Computed values

compound, space group, method, result
CuBiO2, P3m1, PBE+D3, unit cell volume (4 atoms) 67.87 Å³
LuAgSe2, P-3m1, r2SCAN, volume of the conventional unit cell (4 atoms) 92.96 Å³
CuAuSn₈, "C222, #21", PBE, volume of the conventional unit cell (Z = 2) 518.8 Å³
Si3S4, P6222, r2SCAN+rVV10, unit cell volume (Z = 3) 771.3 Å³; volume per atom 36.73 Å³
β-ZrNiH, "Cmcm, #63", r2SCAN, cell volume (12 atoms) 137.2 Å³
tin, "P6₃/mmc, #194", GFN1-xTB (tight binding), unit cell volume (8 atoms) 275.7 Å³
PbSc2ZrO6, P4/mmm, PBEsol, cell volume V 124.3 Å³; number of atoms in the cell 10
KSrBi, "P4/nmm, #129", LDA, cell volume V 253.2 Å³; number of formula units Z 2